DFT results

LuInO3 (Ibca) was studied in r2SCAN+rVV10, where its unit-cell volume equals 1074 Å³, its number of atoms in the cell equals 80 and its volume per atom equals 13.43 Å³.

Within DFT-PBEsol, K2NbBiO6 (Fm-3m) is found to have a unit-cell volume of 542.2 Å³ and a number of atoms in the cell of 40.

Within DFT-HSE06, Si5CGe4 (I-4m2) is found to have a unit-cell volume of 374.6 Å³ and a number of atoms in the cell of 20.

Within DFT-PBE, Ta2RuCo (P4/mmm) (remark: not the ground state) is found to have a unit-cell volume of 61.25 Å³ and a number of formula units Z of 1.